Simulation summary

At the r2SCAN level, Ca4Ru6O19 in I23 shows a net magnetic moment μ of 0.00 Bohr magnetons per atom.
At the r2SCAN level, YTaCo4B4 (yttrium tantalum cobalt boride) in P4/mmm, No. 123 shows a 4d orbital population per Y atom (occupied states) of 2.1, a barycentre of the filled part of the Y 4d band referenced to the Fermi energy of -3.02 eV, a 5d orbital population per Ta atom (occupied states) of 3.8, a barycentre of the filled part of the Ta 5d band referenced to the Fermi energy of -3.61 eV, a 3d orbital population per Co atom (occupied states) of 7.8 and a barycentre of the filled part of the Co 3d band referenced to the Fermi energy of -2.35 eV.
At the rev-vdW-DF2 level, moncheite (platinum ditelluride) shows an energy barrier for interlayer sliding of 11.18 meV Å⁻² and a sliding energy barrier (higher value if there are two interlayer gaps) of 11.18 meV Å⁻².
At the r²SCAN+rVV10 level, Mg2AgGeTe4 in I-42m, No. 121 shows a density of states at the Fermi energy of 0.50 per eV per atom.
According to HSE06 with spin–orbit coupling, holes in SrSnSiS4 in P21/m has a 600 K Seebeck coefficient when doped to 1e+18 carriers per cubic centimeter of 654 uV/K, a 600 K Seebeck coefficient when doped to 1e+19 carriers per cubic centimeter of 456 uV/K, a 600 K Seebeck coefficient when doped to 1e+20 carriers per cubic centimeter of 267 uV/K and a 600 K Seebeck coefficient when doped to 1e+21 carriers per cubic centimeter of 117 uV/K.
According to r2SCAN, Ca3Cu8Ga in R3m has a volume-normalized absorption cross section of a small nanosphere in water (400–700 nm) of 22 μm²/μm³ and a volume-normalized absorption cross section of a small nanosphere in water (700–1350 nm) of 4.4 μm²/μm³.
According to r²SCAN+rVV10, C22H24CuN6O10 in P-1, No. 2 has a m_e* of 48.00 mₑ.
According to r2SCAN, Ti2NbSb2 (titanium niobium antimonide) in Cmc21, No. 36 has an average Bader charge of Ti of 1.14 e, an average Bader charge of Nb of 0.49 e and an average Bader charge of Sb of -1.39 e.